{"compound": "RuTi3", "space_group": "Cmcm", "method": "r2SCAN meta-GGA", "heat of formation [eV/atom]": -0.40}
{"compound": "Ga2Ag7", "space_group": "P-31m", "method": "r2SCAN meta-GGA", "remark": "metallic, and in good metals electrons carry most of the heat", "B/G": 4.13, "longitudinal wave speed c_L [km/s]": 3.66, "speed of sound (transverse waves) [km/s]": 1.57, "average elastic wave velocity v_m [km/s]": 1.77, "Debye temp. [K]": 205, "κ_L,min [W/mK]": 0.57}
{"compound": "IrCrCuO6", "space_group": "P-31c", "method": "r2SCAN meta-GGA", "DOS at the Fermi level (SOC included) [per eV per atom]": 0.23, "cohesive energy including spin-orbit coupling [eV/atom]": 4.56}
{"compound": "BiSnPt2Ba", "space_group": "P21/m", "system": "neutral Sn monovacancy", "method": "r2SCAN meta-GGA", "vacancy-induced change in total magnetic moment [μ_B]": 0.00}